DFT results

At the r2SCAN meta-GGA level, Mn3N4 (Pnma) shows a Bader partial charge averaged over Mn sites of 1.63 e and a Bader partial charge averaged over N sites of -1.22 e. According to r2SCAN meta-GGA, Pd5AgAs2 (Immm) has a Bader partial charge averaged over Pd sites of -0.09 e, a Bader partial charge averaged over Ag sites of 0.07 e and a Bader partial charge averaged over As sites of 0.18 e. At the r2SCAN meta-GGA level, LaScAu4Al2 (R-3m) shows a Bader partial charge averaged over La sites of 1.66 e, a Bader partial charge averaged over Sc sites of 1.65 e, a Bader partial charge averaged over Au sites of -1.57 e and a Bader partial charge averaged over Al sites of 1.48 e. At the r2SCAN meta-GGA level, YCu5Al7 (Imm2) shows a Bader partial charge averaged over Y sites of 1.51 e, a Bader partial charge averaged over Cu sites of -1.29 e and a Bader partial charge averaged over Al sites of 0.71 e. At the r2SCAN meta-GGA level, Co3Ni (P21/m) shows a Bader partial charge averaged over Co sites of 0.05 e and a Bader partial charge averaged over Ni sites of -0.16 e. According to r2SCAN meta-GGA, Ca2Co2Ge2N (C2/m) has a Bader partial charge averaged over Ca sites of 1.39 e, a Bader partial charge averaged over Co sites of 0.05 e, a Bader partial charge averaged over Ge sites of -0.73 e and a Bader partial charge averaged over N sites of -1.43 e. At the r2SCAN meta-GGA level, FeCuP6 (C2/m) shows a Bader partial charge averaged over Fe sites of 0.34 e, a Bader partial charge averaged over Cu sites of 0.31 e and a Bader partial charge averaged over P sites of -0.11 e. At the r2SCAN meta-GGA level, Sc2Co5GeB2 (P4/mbm) shows a Bader partial charge averaged over Sc sites of 1.54 e, a Bader partial charge averaged over Co sites of -0.35 e, a Bader partial charge averaged over Ge sites of -0.20 e and a Bader partial charge averaged over B sites of -0.57 e. According to r2SCAN meta-GGA, Au8Zn (I4/mmm) has a Bader partial charge averaged over Au sites of -0.09 e and a Bader partial charge averaged over Zn sites of 0.73 e. According to r2SCAN meta-GGA, Na2MnTiS4 (P2/m) has a Bader partial charge averaged over Na sites of 0.86 e, a Bader partial charge averaged over Mn sites of 1.31 e, a Bader partial charge averaged over Ti sites of 1.87 e and a Bader partial charge averaged over S sites of -1.23 e. At the r2SCAN meta-GGA level, RuRh2Pt (R-3m) shows a Bader partial charge averaged over Ru sites of 0.17 e, a Bader partial charge averaged over Rh sites of 0.01 e and a Bader partial charge averaged over Pt sites of -0.19 e. According to r2SCAN meta-GGA, Fe2CoRh9 (P4/mmm) has a Bader partial charge averaged over Fe sites of 0.79 e, a Bader partial charge averaged over Co sites of 0.52 e and a Bader partial charge averaged over Rh sites of -0.23 e. According to r²SCAN+rVV10, SbH3F8 (P21) has a Bader partial charge averaged over Sb sites of 3.39 e, a Bader partial charge averaged over H sites of 0.76 e and a Bader partial charge averaged over F sites of -0.71 e. According to r2SCAN meta-GGA, Ca3Ag4 (R-3) has a Bader partial charge averaged over Ca sites of 1.37 e and a Bader partial charge averaged over Ag sites of -1.03 e. According to r2SCAN meta-GGA, La4IrAg2 (C2/m) has a Bader partial charge averaged over La sites of 1.09 e, a Bader partial charge averaged over Ir sites of -2.10 e and a Bader partial charge averaged over Ag sites of -1.14 e. According to r2SCAN meta-GGA, La3CrN5 (I4/mcm) has a Bader partial charge averaged over La sites of 1.91 e, a Bader partial charge averaged over Cr sites of 1.74 e and a Bader partial charge averaged over N sites of -1.49 e. At the r²SCAN+rVV10 level, Cs2NiSb2 (Cmcm) shows a Bader partial charge averaged over Cs sites of 0.70 e, a Bader partial charge averaged over Ni sites of -0.22 e and a Bader partial charge averaged over Sb sites of -0.59 e. According to r2SCAN meta-GGA, LiCe2N3 (Immm) has a Bader partial charge averaged over Li sites of 0.89 e, a Bader partial charge averaged over Ce sites of 2.01 e and a Bader partial charge averaged over N sites of -1.63 e. At the r²SCAN+U level, Ag3NiBr2F6 (C2/m) shows a Bader partial charge averaged over Ag sites of 0.89 e, a Bader partial charge averaged over Ni sites of 1.70 e, a Bader partial charge averaged over Br sites of -0.21 e and a Bader partial charge averaged over F sites of -0.66 e. According to r2SCAN meta-GGA, SrRuO4Cl (P-1) has a Bader partial charge averaged over Sr sites of 1.69 e, a Bader partial charge averaged over Ru sites of 2.30 e, a Bader partial charge averaged over Cl sites of -0.76 e and a Bader partial charge averaged over O sites of -0.81 e. According to r2SCAN meta-GGA, La2AuO4 (I4/mmm) has a Bader partial charge averaged over La sites of 2.13 e, a Bader partial charge averaged over Au sites of 0.73 e and a Bader partial charge averaged over O sites of -1.25 e. According to r2SCAN meta-GGA, IrB (Cmcm) has a Bader partial charge averaged over Ir sites of -0.47 e and a Bader partial charge averaged over B sites of 0.47 e. According to r²SCAN+U, MnRhTeO6 (P-31c) has a Bader partial charge averaged over Mn sites of 1.73 e, a Bader partial charge averaged over Rh sites of 1.58 e, a Bader partial charge averaged over Te sites of 3.35 e and a Bader partial charge averaged over O sites of -1.11 e. According to r²SCAN+U, Mn2ZrSnO6 (R3) has a Bader partial charge averaged over Mn sites of 1.52 e, a Bader partial charge averaged over Zr sites of 2.68 e, a Bader partial charge averaged over Sn sites of 2.57 e and a Bader partial charge averaged over O sites of -1.38 e. According to r2SCAN meta-GGA, Na14LiBa14N6 (Fm-3m) has a Bader partial charge averaged over Na sites of -0.33 e, a Bader partial charge averaged over Li sites of 0.88 e, a Bader partial charge averaged over Ba sites of 1.06 e and a Bader partial charge averaged over N sites of -1.85 e. At the r2SCAN meta-GGA level, K4MgH6 (P4/mnc) shows a Bader partial charge averaged over K sites of 0.80 e, a Bader partial charge averaged over Mg sites of 1.64 e and a Bader partial charge averaged over H sites of -0.80 e. At the r²SCAN+U level, Mn6O11F (C2) shows a Bader partial charge averaged over Mn sites of 2.03 e, a Bader partial charge averaged over O sites of -1.04 e and a Bader partial charge averaged over F sites of -0.72 e. At the r²SCAN+rVV10 level, EuGa2Te4 (Cccm) shows a Bader partial charge averaged over Eu sites of 1.46 e, a Bader partial charge averaged over Ga sites of 0.69 e and a Bader partial charge averaged over Te sites of -0.71 e. At the r2SCAN meta-GGA level, TaMnRuGe (F-43m) shows a Bader partial charge averaged over Ta sites of 1.19 e, a Bader partial charge averaged over Mn sites of -0.05 e, a Bader partial charge averaged over Ru sites of -0.99 e and a Bader partial charge averaged over Ge sites of -0.14 e. According to r2SCAN meta-GGA, KBeTiS3 (Cmcm) has a Bader partial charge averaged over K sites of 0.84 e, a Bader partial charge averaged over Be sites of 1.67 e, a Bader partial charge averaged over Ti sites of 1.73 e and a Bader partial charge averaged over S sites of -1.41 e. At the r2SCAN meta-GGA level, Y4ZnAl3 (Imm2) shows a Bader partial charge averaged over Y sites of 1.50 e, a Bader partial charge averaged over Zn sites of -1.69 e and a Bader partial charge averaged over Al sites of -1.43 e. At the r²SCAN+rVV10 level, C5H8N6OS2 (P-1) shows a Bader partial charge averaged over C sites of 0.90 e, a Bader partial charge averaged over H sites of 0.32 e, a Bader partial charge averaged over O sites of -1.24 e, a Bader partial charge averaged over N sites of -1.18 e and a Bader partial charge averaged over S sites of 0.62 e.